orthorhombic B4MoSc [Pmma, #51] | r²SCAN | bulk modulus B0 249 GPa
La3Au4Zn4 [Immm] | r²SCAN | ε2 at 0.5 eV excluding the intraband (Drude) term 94 | ε2 at 0.75 eV excluding the intraband (Drude) term 65 | ε2 at 1 eV excluding the intraband (Drude) term 40 | ε2 at 1.25 eV excluding the intraband (Drude) term 25 | ε2 at 1.5 eV excluding the intraband (Drude) term 18 | ε2 at 2 eV excluding the intraband (Drude) term 12
glassy Sn0.73W0.14Zn0.13O2.01 | r2SCAN with HSE06's shift (remark: a learned potential made the glass) | computed Tauc optical gap 3.075 eV | index of refraction at 633 nm 2.048
rhombohedral AcCa2O6U [R3, #146] | r2SCAN+U | me* (∥ ab) 6.9 m₀ | electron m* (∥ c) 11 m₀
tetragonal B4Fe4Pr [P4_2/n, #86] | r²SCAN | zone-center phonon frequency shift due to spin-phonon coupling 114 cm⁻¹ | minimum zone-centre optical phonon frequency over the two magnetic orderings 46 cm⁻¹
rhombohedral CNNbZr [R3m, #160] | PET-OMat-S (machine-learned potential) | average volume per atom 11.9 Å³ per atom
trigonal F6GeLiRb [P312, #149], +1% isotropic strain within the (11-20) plane | HSE | optical absorption threshold at 10 per micron 9.483 eV | R at 589 nm 2.054 % | index of refraction at 589 nm 1.335 | extinction coefficient κ (λ = 589 nm) 0.000 | index of refraction at 193 nm 1.387 | extinction coefficient κ (λ = 193 nm) 0.000
trigonal Ga2NiRh3(11-20) slab [P-3m1, #164], slab thickness = 6.3 Å | HSE | computed band gap 0.00 eV
rhombohedral Au2SbSi [R-3m, #166] | r²SCAN | reflectance at a wavelength of 450 nm 79 % | reflectance at a wavelength of 550 nm 80 % | reflectance at a wavelength of 633 nm 81 % | reflectance at a wavelength of 650 nm 81 %
rhombohedral AgBi6Pt [R-3, #148] | r2SCAN+rVV10 | bare Drude plasma energy 4.60 eV | lowest plasmon excitation energy 13.98 eV | −ε1/ε2 at 633 nm 0.86 | αs (opaque sample) 25 % | fraction of daylight transmitted by a 10-nm-thick film 18 % | spectral width of the indefinite-permittivity range 0.00 eV
monoclinic Ru2Sb3Te [Pm, #6] | r²SCAN | C44 57.0 GPa | C55 113 GPa | C66 94.2 GPa | C15 3.0 GPa | C25 3.1 GPa | C35 1.2 GPa
hexagonal AlMnNd3S7 [P6_3, #173] | r²SCAN | principal component of the electric field gradient at the manganese site -0.38 ×10²¹ V/m² | EFG asymmetry parameter η at the Mn site 0.00 | magnitude of the Mn quadrupole coupling constant 3.02 MHz | highest nuclear quadrupole resonance frequency of manganese 0.906 MHz | principal component of the electric field gradient at the aluminum site -0.32 ×10²¹ V/m² | EFG asymmetry parameter η at the Al site 0.00
SnPb5Se3TeS2 [Cm] | GGA-PBEsol | computed band gap 0.19 eV
rhombohedral ordered LiTa0.25Nb0.75O3 [R3, #146] | r²SCAN | K/μ 1.66 | longitudinal sound velocity 6.38 km s⁻¹ | transverse speed of sound 3.68 km s⁻¹ | average sound velocity 4.09 km s⁻¹ | T_Debye 555 K | minimum lattice contribution to the thermal conductivity 1.6 W m-1 K-1
hexagonal BGdNi4 [P6/mmm, #191] | r²SCAN | bulk modulus B0 171 GPa
TiTa5Nb2 [I4/mmm] | r²SCAN | spectral width of the indefinite-permittivity range 0.00 eV | interband ε2 averaged over 800–2500 nm 21
orthorhombic NaNp2O8Sc [Cmmm, #65] | r2SCAN+U | max. atomic-sphere spin moment ms 0.96 μ_B
K2MgFeCl6 [C2/m] | HSE | computed min. direct gap 4.01 eV
orthorhombic AsFrS3 [Immm, #71] | r2SCAN+rVV10 | ΔE_hull 32 meV/atom | calculated density 4.12 g cm⁻³ | spin-orbit-corrected formation energy per atom -0.598 eV atom⁻¹
orthorhombic AsCaMgSbSr [Cmc2_1, #36], Sr vacancy (VSr) | HSE (remark: further charges may be stable) | (2+/1-) defect level above the top of the valence band 0.15 eV | (2+/1-) defect level below the bottom of the conduction band 1.41 eV | (1-/2-) defect level above the top of the valence band 0.21 eV | (1-/2-) defect level below the bottom of the conduction band 1.35 eV
monoclinic Mn2O7V2 [P2_1/c, #14] | r2SCAN+U | magnetic moment per atom 0.00 μ_B/atom
tetragonal As4La2MgPd3 [P-4m2, #115] | r²SCAN | DOS at the Fermi level 0.38 per eV per atom
monoclinic Hf3Se4Te2 [C2/m, #12], at a pressure of 1 GPa | rev-vdW-DF2 | average volume per atom 25.9 Å³ per atom
Y4CS [P2/m] | r²SCAN | logarithmic derivative of the magnetic moment with respect to volume 1.42
monoclinic Bi4CaS7 [Cm, #8] | r2SCAN and r2SCAN+rVV10 | high-frequency dielectric constant ε∞ 10.1 | refr. index 3.18 | birefringence 0.458 | sub-bandgap reflectance 0.272 | clamped-ion polarisability 55.2 Å³ per formula unit | maximum polar LO phonon wavenumber 312 cm⁻¹
orthorhombic N6OSb4 [Pnnm, #58] | DD-r2SCANH | computed band gap 3.24 eV
Zr3Cu4Si2/ZnO(0001) interface | r²SCAN | interfacial energy γ -2.97 J/m^2
Rh2HfGe [Cmcm] | r²SCAN | mean Bader charge on rhodium atoms -0.91 e | mean Bader charge on hafnium atoms 1.77 e | mean Bader charge on germanium atoms 0.04 e
monoclinic B2CaH10N2 [C2, #5] | r2SCAN+rVV10 | average volume per atom 8.0 Å³ per atom
tetragonal Ag4SrZn2 [I4/mmm, #139] | r²SCAN | DOS at the Fermi level 0.34 per eV per atom
monoclinic Ir2O12Y5 [C2/m, #12] | r²SCAN | C44 55.4 GPa | C55 70.9 GPa | C66 59.3 GPa | C15 10.8 GPa | C25 -3.3 GPa | C35 -3.8 GPa
P213 RuSi(110) on F-43m AlP(110) | r2SCAN+rVV10 with HSE06 band edges | ΔEv (RuSi relative to AlP) 1.44 eV | ΔEc (RuSi relative to AlP) -0.13 eV